ZnMg$_{14}$CuO$_{16}$ (space group Cmmm); r²SCAN+U; E$_{compound}$ − E$_{competing}$ phases 14 meV/atom
MnCo2B4 (space group Immm); r2SCAN meta-GGA; E$_{compound}$ − E$_{competing}$ phases 33 meV/atom; electronic density of states at the Fermi level N(E$_{F}$) 0.30 per eV per atom
Sc2WTe5 (space group P-1); r²SCAN+rVV10; E$_{compound}$ − E$_{competing}$ phases 31 meV/atom; E$_{coh}$ 4.58 eV atom⁻¹
Al$_{3}$Ga$_{3}$Os$_{5}$Ru$_{4}$Si$_{9}$ (space group P-1); DFT (PBEsol); E$_{compound}$ − E$_{competing}$ phases 4 meV/atom
NbCoF$_{6}$ (space group Cmmm); r²SCAN+U; E$_{compound}$ − E$_{competing}$ phases 102 meV/atom
Ga$_{3}$Ti (space group Pm-3m); r2SCAN meta-GGA; E$_{compound}$ − E$_{competing}$ phases 72 meV/atom; electronic density of states at the Fermi level N(E$_{F}$) 0.56 per eV per atom
TeO2 (space group P41212); HSE06 hybrid DFT; E$_{compound}$ − E$_{competing}$ phases -77 meV/atom